Simulation summary

Cd2Zn8Se3STe6 (space group Pm)
functional: PET-OMAD-S (machine-learned potential)
unit cell volume: 529.5 Å³
number of atoms in the cell: 20
volume per atom: 26.47 Å³